CuPt2Ti (I4/mmm) by AM05 => calculated bandgap 0.00 eV
CuInSSe (I212121), -2.25% uniaxial strain along [001] by r2SCAN => frequency of the lowest Γ-point optical mode (negative values denote imaginary frequencies) 60.73 cm⁻¹
BaNi2Sn2 (C2/m) by r2SCAN => Ba 5d PDOS at E_F (states/eV/Ba atom) 0.32, Ni 3d PDOS at E_F (states/eV/Ni atom) 0.46, Sn 5s PDOS at E_F (states/eV/Sn atom) 0.048, Sn 5p PDOS at E_F (states/eV/Sn atom) 0.38
MAX-phase Ti2GeC by HSE06 => frequency of the lowest Γ-point optical mode (negative values denote imaginary frequencies) 98.97 cm⁻¹
In4Al2N5As (Cm), Si substituting for Al (4-fold site), 1 in 6 by HISS => DOS near E_F (about ±0.4 eV) 0.060 states/eV per atom
ScPoBr (Pmmn), 2D sheet, 2 layers by HSE06+D3 => cleaving energy 0.18 J m-2
SnCsBrF2 (Cm) by r2SCAN+rVV10 shifted to the HSE06 gap => direct absorption edge (α = 1 μm⁻¹) 4.90 eV, calculated blueshift of the absorption onset from the bandgap 0.53 eV, direct absorption edge (α = 10 μm⁻¹) 5.08 eV, α_direct at λ = 589 nm 0.00 per μm, ideal PCE at 0.5 μm absorber thickness (direct transitions only) 0.0 %
NaCrSe2O8 (C2/m) by r2SCAN => separation of the two highest valence bands in the VBM spin channel 0.12 eV
Mo4Sr2SiGe3C2 (I4mm) by PBEsol => DOS near E_F (about ±0.4 eV) 0.481 states/eV per atom, modulus of rigidity (Hill average) 94.45 GPa, modulus of elasticity (Hill average) 233.2 GPa, highest Γ-point phonon frequency of the simulation cell 715.5 cm⁻¹, ΔH_mix relative to SrMo2Si2C (P4/mmm) and SrMo2Ge2C (P4/mmm) -0.964 meV atom⁻¹, ν (Hill average) 0.234
NiS3O9 (010) surface (Cc), terminated by a half-occupied layer of Ni over O by r2SCAN+U => out-of-plane displacement of outer nickel atoms (positive away from the slab centre) -2.23 Å
WScN3 (R3c), Eu-on-Sc substitution, in equilibrium with the phases into which the crystal would decompose by r2SCAN with HSE06 band edges (remark: further charges may be stable) => formation energy at the VBM for charge state -1 2.42 eV
ZrLi2K2S4 (C2/m) by r2SCAN => calculated minimum direct band gap 1.65 eV